Calculated properties

Task: estimate the PBEsol+DMFT result for β-TiBr3 (under 3 GPa pressure).
Answer: electronic heat capacity coefficient γ 11.432 mJ/(mol K²)

Q: What does r²SCAN give for Zr4MnNiP2 (Pm)?
A: The energy above hull is 60 meV/atom, the cohesive energy is 5.62 eV/atom, the states at Fermi level is 0.48 per eV per atom, the unenhanced Sommerfeld coefficient is 9.04 mJ/(mol K²) and the density is 6.53 g/cm³.

Task: estimate the r²SCAN+rVV10 result for a-SnZnGaOx (Sn:Zn:Ga = 41:39:20) (remark: a learned potential made the glass).
Answer: vibrational entropy at 300 K 2.51 k_B per atom and zero-point energy 65.7 meV/atom

Task: estimate the r²SCAN result for Rh3Sb (I4/mmm).
Answer: energy above hull 59 meV/atom, cohesive energy 4.94 eV/atom, states at Fermi level 0.57 per eV per atom, unenhanced Sommerfeld coefficient 5.36 mJ/(mol K²), density 11.74 g/cm³ and formation energy with spin-orbit coupling -0.215 eV/atom

Q: What does r²SCAN+rVV10 give for amorphous zinc gallium oxide (Ga/(Zn+Ga) = 0.22) (remark: a learned potential made the glass)?
A: The vibrational entropy at 300 K is 2.75 k_B per atom and the zero-point energy is 60.6 meV/atom.

Task: estimate the r²SCAN result for Pt5SnSi (P4/mmm).
Answer: energy above hull 0.0 meV/atom, cohesive energy 5.76 eV/atom, states at Fermi level 0.14 per eV per atom, unenhanced Sommerfeld coefficient 2.31 mJ/(mol K²), density 16.72 g/cm³ and formation energy with spin-orbit coupling -0.525 eV/atom

Task: estimate the r²SCAN result for Mn2S3 (C2/m).
Answer: energy above hull 20 meV/atom, cohesive energy 3.96 eV/atom, states at Fermi level 0.26 per eV per atom, unenhanced Sommerfeld coefficient 3.10 mJ/(mol K²) and density 3.68 g/cm³

Task: estimate the r²SCAN result for LaCuW2O8 (P-1).
Answer: vibrational entropy (50 K) 26 J/(mol K), vibrational entropy (100 K) 82 J/(mol K), vibrational entropy (200 K) 186 J/(mol K), vibrational entropy (298 K) 270 J/(mol K), vibrational entropy (600 K) 448 J/(mol K) and vibrational entropy (1000 K) 593 J/(mol K)

Q: What does r²SCAN give for Sc5Rh4Ir (P4/mmm)?
A: The energy above hull is 4 meV/atom, the cohesive energy is 5.99 eV/atom, the states at Fermi level is 0.26 per eV per atom, the unenhanced Sommerfeld coefficient is 6.1 mJ/(mol K²), the density is 8.32 g/cm³ and the formation energy with spin-orbit coupling is -1.079 eV/atom.

Q: What does PBEsol+DMFT give for RhCu (Pm-3m)?
A: The electronic heat capacity coefficient γ is 15.486 mJ/(mol K²).

Task: estimate the r²SCAN result for Sr2Pd2Pt (Immm).
Answer: energy above hull 39 meV/atom, cohesive energy 4.21 eV/atom, states at Fermi level 0.28 per eV per atom, unenhanced Sommerfeld coefficient 3.35 mJ/(mol K²), density 8.38 g/cm³ and formation energy with spin-orbit coupling -0.700 eV/atom

Q: What does r²SCAN give for Cr3MnPd12 (P4/mmm)?
A: The energy above hull is 5 meV/atom, the cohesive energy is 4.14 eV/atom, the states at Fermi level is 1.26 per eV per atom, the unenhanced Sommerfeld coefficient is 47.5 mJ/(mol K²) and the density is 10.43 g/cm³.